Simulation summary

Calculations on Ag(C4H4N2)(NO2) (C2/c, #15) with r2SCAN+rVV10 yield a nearest neighbours (C–H) of 1.08 Å, a nearest neighbours (O–N) of 1.25 Å, a nearest neighbours (C–N) of 1.33 Å and a nearest neighbours (Ag–N) of 2.26 Å.

Calculations on BaCdPoO (P6_3mc, #186) with DFT (r2SCAN) yield a r2SCAN gap without the coupling of 1.27 eV.

Calculations on the Al0.4375Ga0.5625As0.625P0.375/Al0.5Ga0.5As0.5P0.5 interface, (001) orientation, at the in-plane lattice constant of GaAs with HSE06 + spin-orbit coupling yield an electron barrier from the first layer into the second of -0.088 eV, a hole barrier from the first layer into the second of 0.089 eV, a calculated first layer's gap of 1.873 eV and a calculated second layer's gap of 1.873 eV.

Calculations on BaPd6As4 (P-6m2, #187) with DFT (r2SCAN) yield a mean Bader charge (Ba) of 1.24 e, a mean Bader charge (Pd) of -0.12 e and a mean Bader charge (As) of -0.13 e.

With DFT (r2SCAN), we obtain for Y2Pt4Ga3 (Cmce) a width of hyperbolic range of 0.00 eV and a mean interband ε2 from 800 to 2500 nm of 39.

With HSE06 + spin-orbit coupling, we obtain for conduction electrons in InS (R3m, #160) a highest power factor over relaxation time (600 K) of 13 ×10¹⁰ W/(m K² s) and a highest power factor over relaxation time (900 K) of 30 ×10¹⁰ W/(m K² s).

With DFT (PBEsol), we obtain for MgMnSi (P4/nmm, #129) a calculated band gap of 0.00 eV.

With r2SCAN+U, we obtain for Rb2SrPuO4 (P2/m) a calculated least direct gap of 2.13 eV and a calculated band gap with spin-orbit coupling of 1.82 eV.

With r2SCAN+rVV10, we obtain for Ba2SiSe4 (Pnma, #62) an energy above hull of 23 meV/atom, a cohesive energy of 4.56 eV/atom and a density of 4.97 g/cm³. Experiment gives Ba2SiSe4 (monoclinic, P21/m) a density of 4.9 g/cm³ (calculated from X-ray cell).

With r2SCAN+U, we obtain for SrCaCoF7 (Pnma) an electron density of states mass of 27 m_e, an effective density of conduction states at 300 K of 3.5e+21 per cm³, a distance to the next conduction band of its spin of 0.00 eV, a hole mass of 26 m_e, a hole density of states mass of 19 m_e and an effective density of valence states at 300 K of 2.1e+21 per cm³.

Calculations on LiSn(CO3)(PO4) (P21/m) with DFT (r2SCAN) yield a hole mass (at 9° from [10−1]) of 8.6 m_e and a hole mass (at 20° from [101]) of 12 m_e.

With DFT (r2SCAN), we obtain for Sr2MgPd2 (C2/m, #12) a mean Bader charge (Sr) of 1.27 e, a mean Bader charge (Mg) of 1.31 e and a mean Bader charge (Pd) of -1.93 e.